Task: estimate the r2SCAN result for rhombohedral MgIn2Sn2Sb2 (R-3m).
Answer: total magnetic moment 0.00 μB/formula unit

Task: estimate the r2SCAN result for tetragonal UOsPN (P4/nmm).
Answer: total magnetic moment 1.77 μB/formula unit

Q: What does r2SCAN give for orthorhombic LaGdLu2Co4Si4 (Imm2) (remark: another spin order may be lower)?
A: The total magnetic moment is 7.02 μB/formula unit.

Q: What does r2SCAN give for tetragonal CrCoNi2S4 (P-42m) (remark: doubtful; another spin order may be lower)?
A: The net moment is 2.83 μB/formula unit.

Q: What does r2SCAN+rVV10 give for In6TeO12 (R-3)?
A: The net moment is 0.00 μB/formula unit.

Task: estimate the r2SCAN result for orthorhombic TaIrAl (Cmcm).
Answer: magnetic moment 0.00 μB/formula unit

Q: What does r2SCAN give for orthorhombic NiPtSi2 (Pmc21)?
A: The net magnetic moment is 0.00 μB/formula unit.

Q: What does optB88-vdW give for monoclinic MoF5 (C2/m)?
A: The magnetic moment is 0.00 μB/formula unit.

Task: estimate the r2SCAN+rVV10 result for orthorhombic Li4Pt3Zn2 (Cccm).
Answer: total spin moment 0.00 μB per formula unit

Q: What does r2SCAN+U give for Y7Cu15ZnTaO32 (P1) (remark: the magnetic order is undecided)?
A: The magnetic moment is 1.00 μB per formula unit.

Q: What does rev-vdW-DF2 give for rhombohedral KAg (R-3m)?
A: The total magnetic moment per formula unit is 0.00 μB.

Task: estimate the r2SCAN result for cubic Zn6SiCl16 (I-43m).
Answer: net moment m per formula unit 0.00 μB

Task: estimate the PBEsol result for GdY3Sc4O12 (Pm) (remark: another spin order may be lower).
Answer: total magnetic moment 7.0 μB/formula unit

Task: estimate the rev-vdW-DF2 result for cubic NH4Cl (P-43m).
Answer: total magnetic moment per formula unit 0.00 μB

Task: estimate the r2SCAN result for tetragonal ScTi4C4N (I4/mmm).
Answer: net moment 0.00 μB/formula unit

Q: What does HSE06+D3 give for trigonal Bi2Ge2Se5 (P-3m1)?
A: The magnetic moment is 0.00 μB per formula unit.

Q: What does vdW-DF-cx+U+SOC give for trigonal U3O8 (P-31m) (remark: another spin order may be lower)?
A: The magnetic moment is 1.09 μB/formula unit.

Q: What does r2SCAN give for hexagonal TaWN2 (P-6m2)?
A: The net moment is 0.00 μB/formula unit.

Task: estimate the r2SCAN result for tetragonal Ca4Ir2HgGe (I4/mcm).
Answer: net magnetic moment 0.00 μB/formula unit

Task: estimate the r2SCAN+rVV10 result for tetragonal AgInSiS4 (I-4).
Answer: net magnetic moment 0.00 μB per formula unit

Task: estimate the r2SCAN+U result for orthorhombic RbMnHfF7 (Cmcm) (remark: the magnetic order is undecided).
Answer: total spin moment 0.00 μB per formula unit

Q: What does r2SCAN give for tetragonal VCoRu2 (P4/mmm)?
A: The magnetic moment is 0.00 μB/formula unit.

Q: What does vdW-DF-C09 give for NbMn8Ni3 (P3m1)?
A: The total magnetic moment is 0.01 μB/formula unit.

Q: What does PBE give for hexagonal VSSe (P-6m2) (remark: another spin order may be lower)?
A: The total spin moment per formula unit is 0.69 μB.

Task: estimate the r2SCAN result for UAsN (P4/nmm).
Answer: total magnetic moment 0.00 μB per formula unit

Q: What does r2SCAN give for orthorhombic CaRhPdB2 (F222)?
A: The total spin moment is 0.00 μB per formula unit.

Q: What does optPBE-vdW give for monoclinic MnFe4PtNi2 (Cm) (remark: another spin order may be lower)?
A: The total magnetic moment is 15.24 μB per formula unit.

Task: estimate the r2SCAN result for Mg(OH)2·H2O (Cc).
Answer: magnetic moment 0.00 μB/formula unit

Q: What does PBE give for orthorhombic Pr2SnS5 (Pbam) (remark: 4f moments left out)?
A: The magnetic moment is 0.00 μB/formula unit.

Task: estimate the r2SCAN result for orthorhombic Sc3AgS (Pnma).
Answer: total magnetic moment per formula unit 0.00 μB

Task: estimate the r2SCAN+rVV10 result for orthorhombic KAs2Te (Pnma).
Answer: net moment 0.00 μB/formula unit

Q: What does r2SCAN give for RbSb2F11 (P-1)?
A: The net magnetic moment is 0.00 μB/formula unit.